Simulation summary

Crystal; Space group; Case; Theory; Remark; Result; measured
HfO2; Pca21; Ni on Hf's site; r2SCAN with HSE06 band edges; further charges may be stable; "(2−/−) defect level above the top of the valence band 1.82 eV; (2−/−) defect level below the bottom of the conduction band 4.26 eV"; -
4H-SiC; P63mc; As on Si's site next to Ge on Si's site; HSE06; -; pairing energy (> 0 is attractive) for As(Si)⁺ + Ge(Si)⁰ ⇌ (As(Si)-Ge(Si))⁺ 0.00 eV; -
Pm-3m BaNbO3(100) on Pa-3 CuS2(100); -; -; r2SCAN+rVV10; -; "work per unit area to separate the interface into two free surfaces 1.74 J/m2; shortest distance across the interface 3.09 Å; ΔΦ (film relative to the substrate) -3.00 eV"; -
Cu4TiSe4; I-42m; (101) slab, top layer a half layer of Cu, then Se, Cu, Se and CuTi, from the bulk band edges; HSE06; -; E_vac − E_VBM 5.3 eV; -
LiPu2Br6; P-31m; -; r2SCAN+rVV10; -; magnetic moment 1.2 μB/atom; -
TiMnSn; P6_3/mmc; -; r2SCAN + spin-orbit coupling; -; spin contribution to the magnetization 0.47 T; -
K2AgPSe4; Fddd; -; r2SCAN+rVV10; -; "principal EFG component Vzz at the K site -1.64 ×10²¹ V/m²; asymmetry parameter of the electric field gradient at K 0.36; magnitude of e²qQ/h at the K site 2.39 MHz; highest pure quadrupole resonance frequency of potassium 1.22 MHz; principal EFG component Vzz at the Ag site -3.58 ×10²¹ V/m²; asymmetry parameter of the electric field gradient at Ag 0.35"; -
kiddcreekite (Cu6SnWS8); -; conduction electrons; r2SCAN + spin-orbit coupling; The undoped crystal's own electrons and holes change the coefficient by 10 μV/K or more up to 10¹⁸ per cm³ at 900 K, and the second set's often at heavier doping and lower temperature too. Those values hang on the gap, and on giving electrons and holes the same relaxation time. r2SCAN usually makes a gap too narrow. HSE06 gives these bands a gap of 1.60 eV; "thermoelectric power (TEP) at 900 K with doping of 1e+18 per cubic centimetre -300 μV K⁻¹; thermoelectric power (TEP) at 900 K with doping of 1e+19 per cubic centimetre -314 μV K⁻¹; thermoelectric power (TEP) at 900 K with doping of 1e+20 per cubic centimetre -168 μV K⁻¹; thermoelectric power (TEP) at 900 K with doping of 1e+21 per cubic centimetre -88 μV K⁻¹"; -
Sc3CoPd2; P4/mmm; -; r²SCAN; -; "intraband plasma frequency 4.48 eV; square root of the mean-square Fermi velocity 5.49 ×10⁵ m/s; ρ0 × λ 14.3 ×10⁻¹⁶ Ω m²; ħω_p,min 2.11 eV; Drude plasma energy (maximum over directions) 5.28 eV; ρ0λ along the best axis 10.6 ×10⁻¹⁶ Ω m²"; -
ordered Ga0.7Al0.3; C2/m; -; r²SCAN; metallic, and in good metals electrons carry most of the heat; "ratio of bulk modulus to shear modulus 7.75; longitudinal sound velocity 3.72 km/s; shear wave velocity 1.24 km/s; vm 1.41 km/s; Debye temp. 163 K; minimum lattice contribution to the thermal conductivity 0.52 W/m-K"; -
C17H16N2; I41; -; r2SCAN+rVV10; -; ab-plane hole mass 3.6 m_0; -
Ru2B3; P6_3/mmc; (0001) slab, top layer a half layer of B, then Ru, B and B; r²SCAN; -; shift of the outer B atoms toward the vacuum, relative to the slab midplane -0.27 Å; -
ordered Mg0.25Cd0.25Zn0.5Te; I-42m; temperature: 300 K; r2SCAN+rVV10; -; "κL 6.2 W/m-K; lattice thermal conductivity without isotope scattering 6.4 W/m-K; lattice thermal conductivity κL for 100 nm grains 2.8 W/m-K; lattice heat diffusivity 4.9 mm²/s; CV per unit volume 1.28 MJ/(m³ K); anharmonic phonon linewidth as a percentage of phonon frequency (weighted by heat capacity) 1.2"; -
MnRhAs2; Pmc2_1; -; r²SCAN; -; E_f -0.4 eV atom⁻¹; -
Na2PbSnS4; Pmn2_1; -; r2SCAN+rVV10; -; "distance to the convex hull 69 meV atom⁻¹; atomisation energy per atom 3.53 eV atom⁻¹; ρ 3.92 g/cc; formation energy E_f calculated with spin–orbit coupling (SOC) -0.860 eV atom⁻¹"; -
ZrPt8; I4/mmm; in the unit cell of WPt8; GFN1-xTB (tight binding); -; lowest optical phonon frequency at Γ (imaginary shown as negative) 71.36 1/cm; -
SrSnO3; Imma; 119Sn Mössbauer spectroscopy; r²SCAN; -; "Sn isomer shift relative to CaSnO3 or SnO2 0.02 mm/s; Sn quadrupole splitting -0.08 mm/s; principal EFG component Vzz at the Sn site 0.92 ×10²¹ V/m²; asymmetry parameter of the electric field gradient at Sn 0.67"; -
Sc3FeO6; Cmc2_1; FM; r²SCAN; -; magnetic moment 0.5 μB/atom; -
Cd4SSe3; Pm; +1.6% biaxial strain in the (001) plane; evGW0@r2SCAN; -; calculated Eg 1.4 eV; -
YZn3Cu2; Cmmm; -; HSE06; -; density of states N(E) averaged over approximately EF ± 0.2 eV 0.399 states/eV per atom; -
ordered Sn0.25Ge0.75Pb2; P3m1; -; LDA; doubtful: it includes the strain energy of another functional's geometry; E_f 0.3 eV atom⁻¹; -
Ta5AuS; F-43m; -; r²SCAN; -; V/N 18 Å^3/atom; -
LiBrO4·H2O; C2/c; -; r2SCAN + spin-orbit coupling; -; "spin splitting of the valence band 0.00 meV; valence-band spin-splitting coefficient α 0.00 eV Å; energy separation of the spin-split conduction bands 0.00 meV; conduction band spin splitting parameter αc 0.00 eV Å"; -
In0.625Al0.375P/Al0.75Ga0.25As0.625P0.375 on GaAs(001); -; -; HSE06 + spin-orbit coupling; -; "ΔEc (second layer relative to the first layer) -0.170 eV; ΔEv (first layer relative to the second layer) -0.105 eV; calculated band gap of the first layer 2.185 eV; calculated band gap of the second layer 1.910 eV"; -
Ag2Nb2S5; Pmm2; -; r2SCAN+rVV10; -; E_f -0.8 eV atom⁻¹; -
CeYO2Te; I4mm; -; r²SCAN; -; "me* (∥ ab) 1.5 m_0; electron effective mass along the c axis 9.6 m_0"; -
La2NiGa12; P4/nbm; (100) slab, top layer 2 Ga, then 4 Ga and, on the other side, top layer La2NiGa4, then 2 Ga; r²SCAN; -; "average surface energy 1.01 J/m2; mean tensile surface stress averaged over in-plane directions 0.0 N/m"; -
ordered InAs0.8Sb0.2; I-4m2; +1.6% axial strain in the [001] direction; PBEsol; -; lowest optical phonon frequency at Γ (imaginary shown as negative) 34.83 1/cm; -
SnHgSe2; -; 2D slab, double layer, interlayer rotation 180°, Se at the Sn top site; HSE06+D3(BJ); doubtful; CBM depth below vacuum 4.1 eV; -
Lu3ZrHgTl3; R-3m; -; r²SCAN; -; E_f -0.3 eV atom⁻¹; -
MgBeS2; I-42d; -; r2SCAN+rVV10; -; V/N 18 Å^3/atom; -
CuCrO2; Cmcm; -3% uniaxial strain along [100]; LDA; -; calculated Eg 0.9 eV; unstrained CuCrO2 (R-3m): band gap 3.2 eV